DFT results

According to r2SCAN+rVV10, Ba5IrSb2 (Pnma) has a Fermi-level density of states of 0.19 per eV per atom. According to r2SCAN, PdCuSb₄ (P2₁/c, No. 14) has a Fermi-level density of states of 0.48 per eV per atom. At the r2SCAN level, SrPtAs (P6₃/mmc, No. 194) shows a Fermi-level density of states of 0.63 per eV per atom. At the r2SCAN level, Y2Ni4PdGa3 (P-4m2) shows a Fermi-level density of states of 0.48 per eV per atom.